Calculated properties

We ran r2SCAN+rVV10 on an orthorhombic ScGe$_2$ (010)/rhombohedral KNdS$_2$ (10-14) stack (remark: this method failed a lab check: work of separation) and found that its interface separation energy is 0.82 J/m².
We ran r2SCAN+rVV10 on R3m BaTiO3(11-20) on Cmc21 ZrGeTe4(010) and found that its interface separation energy is 0.42 J/m², its smallest cross-interface atomic separation is 2.51 Å and its interfacial dipole shift is -0.26 eV.
When a fcc Pt (111)/α-Ti$_3$AlC$_2$ (0001) stack is calculated with r2SCAN+rVV10, the interface separation energy is 6.09 J/m², the smallest cross-interface atomic separation is 2.48 Å and the contact potential difference Φ(Pt) − Φ(Ti$_3$AlC$_2$) is 0.994 eV.
When the zircon-type YVO$_4$ (100)–Ru (0001) interface is calculated with r2SCAN+rVV10 (remark: this method failed a lab check: a work of adhesion's change between two substrates), the work of interfacial separation per unit area is 1.10 J/m², the work of adhesion (capped at twice the metal surface energy) is 1.10 J/m² and the wetting angle is 131 °.
When P63/mmc MoSe2(0001) on R-3m KNdTe2(0001) is calculated with r2SCAN+rVV10, the interface separation energy is 0.300 J/m², the smallest cross-interface atomic separation is 3.28 Å and the interfacial dipole shift is 2.39 eV.
We ran r2SCAN+rVV10 on a rhombohedral PdCoO$_2$ (0001)/D03 LaMg$_3$ (111) stack, coincidence cell 4 and found that its interface separation energy is 4.85 J/m², its smallest cross-interface atomic separation is 1.98 Å and its contact potential difference Φ(PdCoO$_2$) − Φ(LaMg$_3$) is 4.47 eV.
We ran r2SCAN+rVV10 on a monoclinic AlNbO$_4$ (110)/tetragonal CuGaS$_2$ (110) stack and found that its interface separation energy is 0.858 J/m², its smallest cross-interface atomic separation is 1.90 Å and its interfacial dipole shift is -0.570 eV.
We ran r2SCAN+rVV10 on a half-Heusler ThNiSn (110)/cubic ScAuSn (110) stack and found that its interface separation energy is 3.26 J/m², its smallest cross-interface atomic separation is 2.66 Å and its interfacial dipole shift is -1.06 eV.
When a cubic Ir (111)/rhombohedral Bi$_4$Se$_3$ (0001) stack is calculated with r2SCAN+rVV10, the interface separation energy is 1.72 J/m², the smallest cross-interface atomic separation is 2.70 Å and the contact potential difference Φ(Ir) − Φ(Bi$_4$Se$_3$) is 1.13 eV.
When a rhombohedral KLaO$_2$ (0001)/anti-Ruddlesden-Popper Ca$_4$P$_2$O (110) stack is calculated with r2SCAN+rVV10, the interface separation energy is 0.947 J/m², the smallest cross-interface atomic separation is 2.34 Å and the interfacial dipole shift is -2.72 eV.
When an orthorhombic BaCO$_3$ (001)/hexagonal GaN (10-10) stack is calculated with r2SCAN+rVV10, the interface separation energy is 0.963 J/m², the smallest cross-interface atomic separation is 2.05 Å and the interfacial dipole shift is -2.53 eV.
We ran r2SCAN+rVV10 on a monoclinic TaSb$_2$ (001)/tetragonal AlInAs$_2$ (100) [zincblende (110)] stack (remark: this method failed a lab check: work of separation) and found that its interface separation energy is 1.84 J/m².
We ran r2SCAN+rVV10 on a cubic NaCl (100)/tetragonal K$_2$MgH$_4$ (001) stack, coincidence cell 2 and found that its interface separation energy is 0.167 J/m², its smallest cross-interface atomic separation is 2.67 Å and its interfacial dipole shift is -0.0604 eV.
We ran r2SCAN+rVV10 on a fcc Pt (110)/Heusler Co$_2$FeSi (110) stack and found that its interface separation energy is 4.83 J/m², its smallest cross-interface atomic separation is 2.40 Å and its contact potential difference Φ(Pt) − Φ(Co$_2$FeSi) is 0.476 eV.
When a hexagonal K$_3$Sb (0001)/trigonal Hf$_2$N$_2$S (0001) stack is calculated with r2SCAN+rVV10, the interface separation energy is 0.36 J/m², the smallest cross-interface atomic separation is 3.25 Å and the interfacial dipole shift is -1.93 eV.
When a tetragonal ZrSiS (001)/bcc W (100) stack is calculated with r2SCAN+rVV10, the interface separation energy is 2.59 J/m², the smallest cross-interface atomic separation is 2.33 Å and the contact potential difference Φ(ZrSiS) − Φ(W) is 0.451 eV.